DFT results

tetragonal magnesium tantalum nitride (MgTaN2) (P4/mmm, no. 123) was studied in r2SCAN, where its Im ε_inter at ħω = 3 eV equals 3.1 and its Im ε_inter at ħω = 5 eV equals 6.3.
tetragonal Sr-Pd-Cu-Ga compound Sr2Pd4CuGa3 (P-4m2, no. 115) was studied in r2SCAN, where its Im ε_inter at ħω = 3 eV equals 7.1 and its Im ε_inter at ħω = 5 eV equals 4.0.
Within r2SCAN, tetragonal Ta-Rh-Zn compound TaRh3Zn2 (P4/mmm, no. 123) is found to have an Im ε_inter at ħω = 0.5 eV of 49, an Im ε_inter at ħω = 0.75 eV of 50, an Im ε_inter at ħω = 1 eV of 37, an Im ε_inter at ħω = 1.25 eV of 34, an Im ε_inter at ħω = 1.5 eV of 26 and an Im ε_inter at ħω = 2 eV of 17.
tetragonal yttrium platinum aluminum silicide (Y2Pt3Al4Si) (P-4m2, no. 115) was studied in r2SCAN, where its Im ε_inter at ħω = 3 eV equals 10 and its Im ε_inter at ħω = 5 eV equals 8.5.
Within r2SCAN, hexagonal La2Ni2GeP (P-6m2, no. 187) is found to have an Im ε_inter at ħω = 3 eV of 8.8 and an Im ε_inter at ħω = 5 eV of 7.5.
Within r2SCAN, TaIrSi (P21/m) is found to have an Im ε_inter at ħω = 3 eV of 19 and an Im ε_inter at ħω = 5 eV of 11.
LaRh2GaAs (P4/nmm) was studied in r2SCAN, where its Im ε_inter at ħω = 0.5 eV equals 71, its Im ε_inter at ħω = 0.75 eV equals 31, its Im ε_inter at ħω = 1 eV equals 17, its Im ε_inter at ħω = 1.25 eV equals 16, its Im ε_inter at ħω = 1.5 eV equals 19 and its Im ε_inter at ħω = 2 eV equals 13.
monoclinic Ba-La-Ag compound BaLaAg2 (P21/m, no. 11) was studied in r2SCAN, where its Im ε_inter at ħω = 0.5 eV equals 47, its Im ε_inter at ħω = 0.75 eV equals 43, its Im ε_inter at ħω = 1 eV equals 36, its Im ε_inter at ħω = 1.25 eV equals 24, its Im ε_inter at ħω = 1.5 eV equals 17 and its Im ε_inter at ħω = 2 eV equals 11.
Within r2SCAN, NiZnGa4 (I4/mcm) is found to have an Im ε_inter at ħω = 0.5 eV of 106, an Im ε_inter at ħω = 0.75 eV of 73, an Im ε_inter at ħω = 1 eV of 44, an Im ε_inter at ħω = 1.25 eV of 33, an Im ε_inter at ħω = 1.5 eV of 32 and an Im ε_inter at ħω = 2 eV of 32.
HfZr6Zn5 (Immm) was studied in r2SCAN, where its Im ε_inter at ħω = 0.5 eV equals 91, its Im ε_inter at ħω = 0.75 eV equals 58, its Im ε_inter at ħω = 1 eV equals 43, its Im ε_inter at ħω = 1.25 eV equals 32, its Im ε_inter at ħω = 1.5 eV equals 27 and its Im ε_inter at ħω = 2 eV equals 20.
La2Pd2Cu (C2/m) was studied in r2SCAN, where its Im ε_inter at ħω = 0.5 eV equals 73, its Im ε_inter at ħω = 0.75 eV equals 45, its Im ε_inter at ħω = 1 eV equals 32, its Im ε_inter at ħω = 1.25 eV equals 27, its Im ε_inter at ħω = 1.5 eV equals 22 and its Im ε_inter at ħω = 2 eV equals 13.
Within r2SCAN, orthorhombic Co-Ni compound CoNi (Pmmn, no. 59) is found to have an Im ε_inter at ħω = 0.5 eV of 46, an Im ε_inter at ħω = 0.75 eV of 40, an Im ε_inter at ħω = 1 eV of 36, an Im ε_inter at ħω = 1.25 eV of 33, an Im ε_inter at ħω = 1.5 eV of 34 and an Im ε_inter at ħω = 2 eV of 30.